Calculated properties

## dysprosium rhodium silicide DyRh₃Si₂ in P6/mmm, #191, mobile electrons
r²SCAN+SOC results
remark: The undoped crystal's own electrons and holes change the coefficient by 10 μV/K or more up to 10²¹ per cm³ at 300 K, up to 10²¹ at 600 K and up to 10²¹ at 900 K, and the second set's often at heavier doping and lower temperature too. Those values hang on the overlap, and on giving electrons and holes the same relaxation time
Seebeck coefficient at 300 K and a carrier concentration of 1e+18 cm⁻³: -3 μV/K
Seebeck coefficient at 300 K and a carrier concentration of 1e+19 cm⁻³: -3 μV/K
Seebeck coefficient at 300 K and a carrier concentration of 1e+20 cm⁻³: -3 μV/K
Seebeck coefficient at 300 K and a carrier concentration of 1e+21 cm⁻³: -5 μV/K

## Ba₂Si₅N₈ in Pmn2₁, #31, antisite N on the Si sublattice (N_Si), Wyck. 2a, frac. coords. 0 0.95 0.69
r²SCAN with HSE06 band edges results
remark: further charges may be stable
ZPL energy for electron capture by the +1 charge state: 3.07 eV
classical electron capture barrier for charge state +1: 0.01 eV

## Im-3m Ta(100) on Pbam Pb3O4(100)
r²SCAN+rVV10 results
shortest nearest-neighbour distance across the interface: 1.96 Å
interface dipole potential step ΔV: -1.13 eV

## R-3m Bi(01-12) on C2/c BiVO4(11-1)
r²SCAN+rVV10 with HSE06 band edges results
remark: this method failed a lab check: a barrier's change between two metals on one substrate
EF − Ev at the interface: 2.52 eV

## Rh₂SbAs in P2₁/m, #11
DFT-r2SCAN results
EFG tensor eigenvalue Vzz for Sb: 13.8 ×10²¹ V/m²
Sb-site field-gradient asymmetry parameter: 0.80
absolute value of eQV_zz/h at the antimony nucleus: 181 MHz
maximum antimony nuclear quadrupole resonance (NQR) frequency: 49.5 MHz
EFG tensor eigenvalue Vzz for As: 8.28 ×10²¹ V/m²
As-site field-gradient asymmetry parameter: 0.90

## Au-Zn-Sn compound Au₄Zn₄Sn in I4/m, #87, Sn-119 Mossbauer data
DFT-r2SCAN results
Sn isomer shift relative to CaSnO₃ or SnO₂: 2.89 mm/s
quadrupolar splitting for Sn: 0.03 mm/s
EFG tensor eigenvalue Vzz for Sn: -0.37 ×10²¹ V/m²
Sn-site field-gradient asymmetry parameter: 0.00

## C10H12Br2O2 in P-1
r²SCAN+rVV10 results
ΔE_hull: 207 meV/atom
atomisation energy per atom: 4.56 eV per atom
volumetric mass density: 2.04 g/cm^3

## a-As₂₀Sb₁₁Te₆₉ (at.%)
r²SCAN+rVV10 results
remark: a learned potential made the glass
specific mass: 5.65 g/cm^3

## SiO₂ in P6₃22, #182, free holes
HSE06+SOC results
Seebeck coefficient at 600 K and a carrier concentration of 1e+18 cm⁻³: 792 μV/K
Seebeck coefficient at 600 K and a carrier concentration of 1e+19 cm⁻³: 594 μV/K
Seebeck coefficient at 600 K and a carrier concentration of 1e+20 cm⁻³: 397 μV/K
Seebeck coefficient at 600 K and a carrier concentration of 1e+21 cm⁻³: 205 μV/K

## scheelite-type SrZnF₄, (001) surface, 8.7 Å thick film
DFT-HSE06 results
theoretical bandgap energy: 7.24 eV

## La₄SiAs₂Se in P2/m, #10, neutral Se monovacancy (V_Se), under selenium-rich conditions
r²SCAN+rVV10 results
formation energy of the unrelaxed defect: 5.30 eV

## W-Ag-Ni compound W₃Ag₂Ni in P4/mmm, #123
DFT-r2SCAN results
volumetric mass density: 15.09 g/cm^3
average nearest-neighbor distance: 2.649 Å
a-axis lattice constant: 2.674 Å
cell length c: 12.71 Å
mean distance between the silver site and the 12 closest atoms: 2.860 Å

## CaAg2PdF6 in C2/m, holes
HSE06+SOC results
remark: The holes are so heavy that they may hop rather than move in bands, which the calculation assumes
Seebeck coefficient at 900 K and a carrier concentration of 1e+18 cm⁻³: 834 μV/K
Seebeck coefficient at 900 K and a carrier concentration of 1e+19 cm⁻³: 635 μV/K
Seebeck coefficient at 900 K and a carrier concentration of 1e+20 cm⁻³: 436 μV/K
Seebeck coefficient at 900 K and a carrier concentration of 1e+21 cm⁻³: 235 μV/K

## 10H-SiC in P3m1, #156, T = 300 K
DFT-r2SCAN results
intragrain lattice thermal conductivity along a for a grain size of 100 nm: 98 W/m·K
lattice thermal conductivity along the b axis within a single 100 nm grain: 98 W/m·K
lattice contribution to the thermal conductivity along c within one grain of size 100 nm: 55 W/m·K

## MgCdTeSe in R3m, #160
r²SCAN and r²SCAN+rVV10 results
max. EO coefficient rij: 2.98 pm/V
maximum electro-optic figure of merit n³r: 39.8 pm/V
max. EO figure of merit n³r/εr (εr parallel to the field): 4.66 pm/V

## tantalum nickel boride TaNiB in Cmcm, #63
r²SCAN+rVV10 results
average volume per atom: 10.9 Å3/atom

## chalcopyrite AgAlTe₂, Mo on the Al site (Mo_Al), 1 out of 8
DFT-r2SCAN results
substitutional energy: 3.06 eV

## indium gallium zinc oxide InGaZnO₄ in P2/m, #10, Zn-Mg pair (Zn_Ga–Mg_Zn), ordered alloy phase
DFT-HSE06 results
total magnetisation (charge state 0): 1 μ_B
total magnetisation (charge state -1): 0 μ_B

## Y3Au4Zn4 in Immm
DFT-r2SCAN results
average Bader volume per Y atom: 15.7 Å3
average Bader volume per Au atom: 26.9 Å3
average Bader volume per Zn atom: 16.4 Å3

## Ca-Y-Mg-In compound CaYMgIn in F-43m, #216
DFT-r2SCAN results
unscreened Drude plasma energy: 2.91 eV
lowest volume plasmon energy Ep: 10.37 eV
−ε′/ε″ (633 nm): 0.11
total solar absorptance of an opaque surface: 43 %
luminous transmittance T_lum for a 10 nm thin film: 25 %
avg. Im ε_inter for λ from 800 to 2500 nm: 34

## HfZrCN in I-4m2, #119, P on the C site (P_C), 1 out of 8
mBEEF results
remark: doubtful: it includes the strain energy of another functional's geometry
substitutional energy: 1.48 eV

## gallium iridium oxide GaIr₂O₆ in P321, #150
DFT-r2SCAN results
volumetric mass density: 9.95 g/cm^3
energy relative to the most stable decomposition products: 72 meV/atom
atomisation energy per atom: 4.94 eV per atom
D(EF): 0.47 per eV per atom

## C40 TaSi₂, gap: HSE06, wavelength: 365, period: 100, width: 30, height: 150
an index that was given by hand results
remark: with an index that was given by hand
wire-grid PER at 365 nm: 60.7 dB
WGP transmission T (λ = 365 nm): 58 %
film n at 365 nm: 3.97
365 nm k value of the film: 2.39

## Nb-V-W compound Nb₅VW₄ in P4/mmm, #123
DFT-r2SCAN results
remark: metallic, and in good metals electrons carry most of the heat
K/G: 3.27
longitudinal acoustic velocity: 4.85 km s⁻¹
transverse sound velocity: 2.26 km s⁻¹
average speed of sound: 2.54 km s⁻¹
TD: 296 K
theoretical minimum κL: 0.80 W/m·K